First-principles data

At the r2SCAN with spin–orbit coupling level, mobile holes (h⁺) in Sb<sub>2</sub>SiTe<sub>4</sub> (#166) (remark: The undoped crystal's own electrons and holes change the coefficient by 10 μV/K or more up to 10¹⁸ per cm³ at 300 K, up to 10¹⁹ at 600 K and up to 10²⁰ at 900 K, and the second set's often at heavier doping and lower temperature too. Those values hang on the gap, and on giving electrons and holes the same relaxation time. r2SCAN usually makes a gap too narrow. HSE06 gives these bands a gap of 0.13 eV) shows a Seebeck coefficient α for a doping density of 1e+20/cm³ at 900 K of 172 μV K⁻¹.
According to HSE06 with spin–orbit coupling, conduction-band electrons in TiZrBa<sub>2</sub>N<sub>4</sub> (#99) has a Seebeck coefficient α for a doping density of 1e+18/cm³ at 900 K of -560 μV K⁻¹, a Seebeck coefficient α for a doping density of 1e+19/cm³ at 900 K of -362 μV K⁻¹ and a Seebeck coefficient α for a doping density of 1e+20/cm³ at 900 K of -166 μV K⁻¹.
At the r2SCAN with spin–orbit coupling level, mobile holes (h⁺) in MoSc<sub>6</sub>O<sub>12</sub> (#148) shows a Seebeck coefficient α for a doping density of 1e+18/cm³ at 900 K of 840 μV K⁻¹, a Seebeck coefficient α for a doping density of 1e+19/cm³ at 900 K of 642 μV K⁻¹, a Seebeck coefficient α for a doping density of 1e+20/cm³ at 900 K of 444 μV K⁻¹ and a Seebeck coefficient α for a doping density of 1e+21/cm³ at 900 K of 249 μV K⁻¹.
At the HSE06 with spin–orbit coupling level, conduction-band electrons in Hf<sub>2</sub>ZnSrN<sub>4</sub> (#63) shows a Seebeck coefficient α for a doping density of 1e+18/cm³ at 900 K of -574 μV K⁻¹, a Seebeck coefficient α for a doping density of 1e+19/cm³ at 900 K of -377 μV K⁻¹ and a Seebeck coefficient α for a doping density of 1e+20/cm³ at 900 K of -190 μV K⁻¹.